Simulation summary

DFT-r2SCAN gives monoclinic ScOF (P2₁/c) (+1% biaxial strain in the (001) plane) a strain energy of 1.785 meV per atom and a direction-averaged in-plane stress σip (positive for tension) of 2.893 GPa.
DFT-r2SCAN gives MnFe₄Ga (P3m1) a mass per unit volume of 8.00 g cm⁻³, a formation energy with respect to competing phases of 111 meV per atom, an E_coh of 4.11 eV/atom and a DOS at EF of 0.50 per eV per atom.
DFT-r2SCAN gives Zr₂Pd₃Zn₂ (C2/m) an ε″ (interband, 0.5 eV) of 79, an ε″ (interband, 0.75 eV) of 56, an ε″ (interband, 1 eV) of 43, an ε″ (interband, 1.25 eV) of 33, an ε″ (interband, 1.5 eV) of 23 and an ε″ (interband, 2 eV) of 15.
r2SCAN+rVV10 predicts that Rb₂LiLuBr₆ (Fm3̄m) has a first-order pressure coefficient of the electronic gap of -48.4 meV/GPa, a calculated V(dE_g/dV) of 1.12 eV, a calculated derivative of the smallest direct gap with respect to ln V of 1.12 eV and a B of 23.2 GPa.